Simulation summary

hexagonal Zn2Ac (P63/mmc) by r²SCAN → total magnetic moment per formula unit 0.76 μB
VCrC (P21212) by GGA-PBE → magnetic moment 0.00 μB per formula unit
LiTi2O4 (P2/m) by r²SCAN+U → magnetic moment per formula unit 0.47 μB
orthorhombic Cu2MnMgP2 (Pmn21) by r²SCAN → total magnetic moment 0.00 μB per formula unit
rhombohedral Bi3LuO6 (R-3) by r²SCAN → net moment 0.00 μB/formula unit
rhombohedral Y3O3TeCl (R3m) by r²SCAN → total spin moment 0.00 μB per formula unit
1T-platinum ditelluride by optB86b-vdW → total magnetic moment per formula unit 0.00 μB
rhombohedral Cr2Se3 (R-3) by r²SCAN → magnetic moment 6.0 μB per formula unit
trigonal cerium(III) oxide (P-3m1) by r²SCAN (remark: other calculations of this phase find no net moment) → net moment per formula unit 1.97 μB
Rb3Mn2F7 (I4/mmm) by r²SCAN+U+rVV10 → magnetic moment per formula unit 0.00 μB
orthorhombic Cr3CsOS3 (Cmmm) by r²SCAN → total magnetic moment 0.00 μB per formula unit
tetragonal ZnIr5Mg2B2 (P4/mbm) by r²SCAN → magnetic moment 0.00 μB/formula unit
orthorhombic CrNb3ZrN5 (Imm2) by r²SCAN (remark: another spin order may be lower) → magnetic moment per formula unit 2.12 μB
tetragonal AuPtFe2 (P4/mmm) by OFR2 → total spin moment 6.24 μB/formula unit
hexagonal CoKO2 (P63/mmc) by r²SCAN → total magnetic moment per formula unit 0.00 μB
Rb2U2O7 (P21/m) by r²SCAN+rVV10 → total spin moment per formula unit 0.00 μB